First-principles data

Within DFT-r2SCAN, the 57Fe Mössbauer spectrum of La6FeNiIn2 in I4mm is found to have a chemical isomer shift of Fe relative to metallic α-iron of -0.41 mm/s, a nuclear quadrupole splitting of Fe of 0.39 mm/s, an electric field gradient V<sub>zz</sub> at Fe of 2.37 ×10²¹ V/m² and a η<sub>Q</sub>(Fe) of 0.00.

The 57Fe Mössbauer spectrum of La6FeAu2 in P21/c was studied in DFT-r2SCAN, where its chemical isomer shift of Fe relative to metallic α-iron equals -0.71 mm/s, its nuclear quadrupole splitting of Fe equals 0.50 mm/s, its electric field gradient V<sub>zz</sub> at Fe equals 2.93 ×10²¹ V/m² and its η<sub>Q</sub>(Fe) equals 0.39.